r²SCAN gives NiIr₂Pt in No. 25 a ρλ along the worst axis of 7.56 ×10⁻¹⁶ Ω m² and a current spin polarization of -14 %. r2SCAN+rVV10 predicts that Tl₂Cu₂MnTe₄ in No. 12 has a ρλ along the worst axis of 48.5 ×10⁻¹⁶ Ω m² and a current spin polarization of 51 %. r²SCAN predicts that HfSe in No. 187 has a ρλ along the worst axis of 236 ×10⁻¹⁶ Ω m². r²SCAN gives La8Mg2Al in C2/m a ρλ along the worst axis of 32.0 ×10⁻¹⁶ Ω m². r²SCAN gives AlGe in No. 8 a ρλ along the worst axis of 193 ×10⁻¹⁶ Ω m². r²SCAN predicts that MgHf2Zr in P4mm has a ρλ along the worst axis of 19.2 ×10⁻¹⁶ Ω m². r²SCAN predicts that Ca2IrCuAl4 in Amm2 has a ρλ along the worst axis of 22.0 ×10⁻¹⁶ Ω m². r²SCAN predicts that HoNiAl4 in Cmcm has a ρλ along the worst axis of 33.6 ×10⁻¹⁶ Ω m². r²SCAN predicts that V₈Cr₂Mn in No. 12 has a ρλ along the worst axis of 13.2 ×10⁻¹⁶ Ω m². r²SCAN predicts that Ca₂Cu in No. 12 has a ρλ along the worst axis of 25.0 ×10⁻¹⁶ Ω m². r²SCAN predicts that BaInSn₂ in No. 62 has a ρλ along the worst axis of 82.6 ×10⁻¹⁶ Ω m². r²SCAN predicts that Ti₄Mo₂C₃S₃ in No. 15 has a ρλ along the worst axis of 37.4 ×10⁻¹⁶ Ω m².